Simulation summary

We ran PET-OMat-S (machine-learned potential) on SrRuO3 (Imma) and found that its unit cell volume is 248.6 Å³ and its number of formula units Z is 4.

We ran PBEsol+D3(BJ)-ATM on Rb2SeCl4IBr (I4mm) and found that its unit cell volume is 516.1 Å³ and its number of atoms in the cell is 18.

We ran DFT-PBEsol on trigonal MoW₂ (P3̄m1) and found that its unit cell volume (Z = 1) is 46.73 Å³.

We ran DFT-PBE on orthorhombic barium iodate (Fdd2) and found that its unit cell volume is 1452 Å³ and its number of atoms in the cell is 72.

When tetragonal Al₂Mn (P4/mmm) is calculated with DFT-r2SCAN, the unit cell volume (3 atoms) is 48.97 Å³ and the volume per atom is 16.32 Å³.

When TbCo4Al8 (I4/mmm) is calculated with DFT-PBE, the unit cell volume is 372.3 Å³ and the number of formula units Z is 2.

We ran r2SCAN+U on ZnMnO3 (R-3) and found that its unit cell volume (hexagonal axes, Z = 6) is 293.1 Å³.

When cubic Lu₂O₇Pb₂ (Fd3̄m) is calculated with DFT-HSE06, the unit cell volume (88 atoms) is 1173 Å³.

When triclinic NaSiTe₂ (P1̄) is calculated with r2SCAN+rVV10, the unit cell volume is 761.0 Å³, the number of atoms in the cell is 24 and the volume per atom is 31.71 Å³.

When trigonal C₂PtRb₂ (P3̄m1) is calculated with DFT-PBEsol, the unit cell volume (5 atoms) is 128.6 Å³ and the volume per atom is 25.73 Å³.

We ran MACE-MPA-0 (machine-learned potential) on tetragonal Ni₂Ta₃ (I4/mmm) and found that its unit cell volume (Z = 2) is 151.8 Å³.

We ran DFT-PBE on CuPt-ordered GaInSb₂ (R3m) and found that its unit cell volume (hexagonal axes) is 399.3 Å³, its number of formula units Z is 3 and its volume per atom is 33.27 Å³.

When La4Cu4As3P (Imm2) is calculated with DFT-PBEsol, the unit cell volume (24 atoms) is 489.7 Å³.

We ran PET-OMAD-S (machine-learned potential) on famatinite-type In₀.₂₅Ga₀.₇₅N and found that its unit cell volume is 197.2 Å³ and its number of atoms in the cell is 16.

We ran DFT-HSE06 on Mg2LaPd (Cmcm) and found that its unit cell volume is 381.2 Å³, its number of atoms in the cell is 16 and its volume per atom is 23.83 Å³.

When cubic Co₃Sb (Pm3̄m) is calculated with MS-PBEl, the unit cell volume is 48.53 Å³, the number of atoms in the cell is 4 and the volume per atom is 12.13 Å³.

We ran DFT-r2SCAN on cubic Co₇Cr₅Ga₄ (P4̄3m) and found that its unit cell volume (Z = 1) is 186.6 Å³ and its volume per atom is 11.66 Å³.

When trigonal As₃Ga₆P₂Sb (P3m1) is calculated with MS1, the unit cell volume is 277.1 Å³ and the number of atoms in the cell is 12.

When tetragonal B₄InN₅ (I4̄) is calculated with DFT-HSE06, the unit cell volume is 145.2 Å³ and the number of atoms in the cell is 20.

We ran PET-OMat-S (machine-learned potential) on hexagonal IrNiRu₂ (P6̄m2) and found that its unit cell volume (Z = 1) is 53.53 Å³ and its volume per atom is 13.38 Å³.

When cubic Ag₃InTe₄Ti (P4̄3m) is calculated with r2SCAN+rVV10, the unit cell volume is 291.2 Å³ and the number of atoms in the cell is 9.

We ran MACE-MPA-0 (machine-learned potential) on rhombohedral CaMnSe₂ (R3̄m) (remark: not the ground state) and found that its unit cell volume (hexagonal axes) is 284.4 Å³ and its number of atoms in the cell is 12.

When tetragonal ordered CsSn₀.₅Ge₀.₅Br₃ (P4/m) is calculated with MACE-MPA-0 (machine-learned potential), the unit cell volume (10 atoms) is 381.5 Å³ and the volume per atom is 38.15 Å³.

We ran PBEsol+D3 on tetragonal AsCa₄ClSe₂ (I4/mmm) and found that its unit cell volume (Z = 2) is 398.2 Å³.

We ran DFT-r2SCAN on cubic lead pyroantimonate and found that its unit cell volume (88 atoms) is 1230 Å³ and its volume per atom is 13.98 Å³.

We ran DFT-r2SCAN on kesterite Ag₂GeS₄Zn and found that its unit cell volume is 343.5 Å³ and its number of formula units Z is 2.

We ran PET-MAD-S 1.6 (machine-learned potential) on Be2SnGeP2As2 (C2) and found that its unit cell volume (16 atoms) is 318.1 Å³.

We ran r2SCAN+U on trigonal Fe₃O₈Os (P3̄m1) and found that its unit cell volume is 128.3 Å³ and its number of formula units Z is 1.

When orthorhombic Cu₅IrZr₆ (Cmmm) is calculated with DFT-r2SCAN, the unit cell volume is 417.1 Å³ and the number of formula units Z is 2.

We ran SevenNet-l3i5 (machine-learned potential) on TiF2 (Fm-3m) and found that its unit cell volume (Z = 4) is 139.7 Å³.

We ran DFT-r2SCAN on tetragonal GeMnNi₆ (P4/mmm) and found that its unit cell volume is 88.96 Å³ and its number of atoms in the cell is 8.

When hexagonal NiPdSnSr (P6̄m2) is calculated with DFT-r2SCAN, the unit cell volume is 183.5 Å³, the number of atoms in the cell is 8 and the volume per atom is 22.94 Å³.